Calculated properties

LaPdAl4 in Cmcm | r2SCAN meta-GGA | resistivity times mean free path along worst axis: 31.0 ×10⁻¹⁶ Ω m²
TlMnZrTe3 in Cmcm | r²SCAN+rVV10 | resistivity times mean free path along worst axis: 104 ×10⁻¹⁶ Ω m² | spin polarisation of current: -100 %
Ba3Pd6In5 in Immm | r2SCAN meta-GGA | resistivity times mean free path along worst axis: 26.6 ×10⁻¹⁶ Ω m²
Ca3Cu6Sn5 in Immm | r2SCAN meta-GGA | resistivity times mean free path along worst axis: 24.1 ×10⁻¹⁶ Ω m²
YPd4Ga2 in P4_2/mnm | r2SCAN meta-GGA | resistivity times mean free path along worst axis: 21.8 ×10⁻¹⁶ Ω m²
DyAgSi in P-62m | r2SCAN meta-GGA | resistivity times mean free path along worst axis: 123 ×10⁻¹⁶ Ω m²
LaY3Ag4 in P4/mmm | r2SCAN meta-GGA | resistivity times mean free path along worst axis: 15.2 ×10⁻¹⁶ Ω m²
GdPt2Si in Pnma | r2SCAN meta-GGA | resistivity times mean free path along worst axis: 33.6 ×10⁻¹⁶ Ω m² | spin polarisation of current: 13 %
Ba3InP in C2/m | r²SCAN+rVV10 | resistivity times mean free path along worst axis: 323 ×10⁻¹⁶ Ω m² | spin polarisation of current: 25 %
Y3Pt2Au in Cmmm | r2SCAN meta-GGA | resistivity times mean free path along worst axis: 11.6 ×10⁻¹⁶ Ω m²
CaPd2Au in P4/mmm | r2SCAN meta-GGA | resistivity times mean free path along worst axis: 15.8 ×10⁻¹⁶ Ω m²
Hf3Ti2Ga3 in P6_3/mcm | r2SCAN meta-GGA | resistivity times mean free path along worst axis: 33.8 ×10⁻¹⁶ Ω m² | spin polarisation of current: -15 %
Ba3RhGa3 in C2/m | r2SCAN meta-GGA | resistivity times mean free path along worst axis: 89.8 ×10⁻¹⁶ Ω m²
PdPtSi in P-62m | r2SCAN meta-GGA | resistivity times mean free path along worst axis: 26.9 ×10⁻¹⁶ Ω m²
Zr3N2S in P6_3/mmc | r2SCAN meta-GGA | resistivity times mean free path along worst axis: 24.6 ×10⁻¹⁶ Ω m²
CoNi in C2 | r2SCAN meta-GGA | resistivity times mean free path along worst axis: 9.22 ×10⁻¹⁶ Ω m² | spin polarisation of current: 76 %
Sr2Ag3InSn4 in P-4m2 | r2SCAN meta-GGA | resistivity times mean free path along worst axis: 114 ×10⁻¹⁶ Ω m²
Y4ScZn5 in P4/mmm | r2SCAN meta-GGA | resistivity times mean free path along worst axis: 20.5 ×10⁻¹⁶ Ω m²
La6NiPt2 in P2_1/c | r2SCAN meta-GGA | resistivity times mean free path along worst axis: 36.7 ×10⁻¹⁶ Ω m² | spin polarisation of current: -7 %
L10 PtZn | r2SCAN meta-GGA | resistivity times mean free path along worst axis: 13.0 ×10⁻¹⁶ Ω m²
ZnGa5Al6 in C2/m | r2SCAN meta-GGA | resistivity times mean free path along worst axis: 6.88 ×10⁻¹⁶ Ω m²
Sc3HfCo8 in R3m | r2SCAN meta-GGA | resistivity times mean free path along worst axis: 15.9 ×10⁻¹⁶ Ω m² | spin polarisation of current: 27 %
ZrMo3B2C2 in Amm2 | r2SCAN meta-GGA | resistivity times mean free path along worst axis: 38.8 ×10⁻¹⁶ Ω m²
Ni2RhGe in P2_1 | r2SCAN meta-GGA | resistivity times mean free path along worst axis: 18.2 ×10⁻¹⁶ Ω m²
TaNb3Mo4 in Pmmm | r2SCAN meta-GGA | resistivity times mean free path along worst axis: 8.47 ×10⁻¹⁶ Ω m²
Y4GaSn3 in Pmm2 | r2SCAN meta-GGA | resistivity times mean free path along worst axis: 60.8 ×10⁻¹⁶ Ω m²
Cs2Au3Sb4 in Fmmm | r²SCAN+rVV10 | resistivity times mean free path along worst axis: 300 ×10⁻¹⁶ Ω m²
HoCoSi in Pnma | r2SCAN meta-GGA | resistivity times mean free path along worst axis: 29.4 ×10⁻¹⁶ Ω m²
CaScSe2 in R-3m | r2SCAN meta-GGA | resistivity times mean free path along worst axis: 25.8 ×10⁻¹⁶ Ω m²
CeNiGe2 in Cmcm | r2SCAN meta-GGA | resistivity times mean free path along worst axis: 20.7 ×10⁻¹⁶ Ω m²
Sr5PtAg in P2_1/m | r2SCAN meta-GGA | resistivity times mean free path along worst axis: 54.8 ×10⁻¹⁶ Ω m²
Bi2AsS in R-3m | r²SCAN+rVV10 | resistivity times mean free path along worst axis: 14.8 ×10⁻¹⁶ Ω m²